Simulation summary

Within MACE-MPA-0 (machine-learned potential), Hf2 O8 Ti1 Zr1 (space group Imm2, no. 44) is found to have an excess enthalpy over a mechanical mixture of Immm Hf3TiO8 and Immm Zr3TiO8 of 1.950 meV/atom.